Calculated properties

1. sodium strontium cadmium arsenide Na2SrCdAs2 (Pmc21, orthorhombic): HSE06 computed minimum direct band gap 0.72 eV, computed band-gap energy (incl. SOC) 0.66 eV
2. zirconium niobium oxide ZrNbO4 (I41md, tetragonal): HSE06 computed minimum direct band gap 0.88 eV
3. AlMnTeO6 (C2/c, monoclinic): HSE06 computed minimum direct band gap 2.41 eV, computed band-gap energy (incl. SOC) 2.33 eV
4. Mg-Nb-Co-Bi compound MgNb2Co3Bi3 (Cc, monoclinic): r²SCAN computed minimum direct band gap 1.06 eV, computed band-gap energy (incl. SOC) 1.01 eV